compound  symmetry  system  method  result
monoclinic AlVO4  P2/c  -  PBEsol+DMFT  largest lasting magnetic moment of any d shell in the paramagnetic regime 0.000 μB; largest instantaneous d-shell magnetic moment 1.440 μB
tetragonal Ir4CoAl5  P4/mmm  -  PBEsol+DMFT  largest lasting magnetic moment of any d shell in the paramagnetic regime 0.280 μB; largest instantaneous d-shell magnetic moment 1.349 μB; quasiparticle mass enhancement 1.341
monoclinic Ti8N3O  C2/m  neutral N self-interstitial (N(i)), 36-atom host supercell  PBEsol+DMFT  largest lasting magnetic moment of any d shell in the paramagnetic regime 0.108 μB; largest instantaneous d-shell magnetic moment 1.552 μB
trigonal PdTl2F6  P-3m1  -  PBEsol+DMFT  largest lasting magnetic moment of any d shell in the paramagnetic regime 0.037 μB; largest instantaneous d-shell magnetic moment 1.058 μB
cubic Be4FeGe  F-43m  -  PBEsol+DMFT  largest lasting magnetic moment of any d shell in the paramagnetic regime 0.069 μB; largest instantaneous d-shell magnetic moment 1.582 μB; quasiparticle mass enhancement 1.072
RuAl5  P4/mmm  -  PBEsol+DMFT  largest lasting magnetic moment of any d shell in the paramagnetic regime 0.060 μB; largest instantaneous d-shell magnetic moment 1.349 μB; quasiparticle mass enhancement 1.022
ZrNbMoP3  R3  -  PBEsol+DMFT  largest lasting magnetic moment of any d shell in the paramagnetic regime 0.066 μB; largest instantaneous d-shell magnetic moment 1.755 μB; quasiparticle mass enhancement 1.064
D019 Fe3Ga  P63/mmc  -  PBEsol+DMFT  largest lasting magnetic moment of any d shell in the paramagnetic regime 1.651 μB; largest instantaneous d-shell magnetic moment 2.282 μB
Mn5Ir  P4/mmm  -  PBEsol+DMFT  largest lasting magnetic moment of any d shell in the paramagnetic regime 2.312 μB; largest instantaneous d-shell magnetic moment 2.874 μB
orthorhombic W3VCN  Imm2  +3% (010) biaxial strain, out-of-plane dimension fixed  PBEsol+DMFT  largest lasting magnetic moment of any d shell in the paramagnetic regime 0.205 μB; largest instantaneous d-shell magnetic moment 1.825 μB; quasiparticle mass enhancement 1.136
hexagonal Ni2SnSb  P-6m2  -  PBEsol+DMFT  largest lasting magnetic moment of any d shell in the paramagnetic regime 0.064 μB; largest instantaneous d-shell magnetic moment 0.963 μB; quasiparticle mass enhancement 1.231
tetragonal MnZn2CoSe4  P-42m  uniaxial strain ∥ [001]: +1.5%, transverse dimensions constant  PBEsol+DMFT  largest lasting magnetic moment of any d shell in the paramagnetic regime 4.690 μB; largest instantaneous d-shell magnetic moment 4.722 μB
tetragonal MnFe4Pt15  P4/mmm  -  PBEsol+DMFT  largest lasting magnetic moment of any d shell in the paramagnetic regime 4.021 μB; largest instantaneous d-shell magnetic moment 4.118 μB
rhombohedral Nb4W2CoNi  R-3m  -  PBEsol+DMFT  largest lasting magnetic moment of any d shell in the paramagnetic regime 0.662 μB; largest instantaneous d-shell magnetic moment 1.735 μB; quasiparticle mass enhancement 1.532
orthorhombic Co3Pd2Ni3  Pmmm  -  PBEsol+DMFT  largest lasting magnetic moment of any d shell in the paramagnetic regime 1.651 μB; largest instantaneous d-shell magnetic moment 1.892 μB
monoclinic Ag2Pd2Ni  P2/m  -  PBEsol+DMFT  largest lasting magnetic moment of any d shell in the paramagnetic regime 0.807 μB; largest instantaneous d-shell magnetic moment 1.044 μB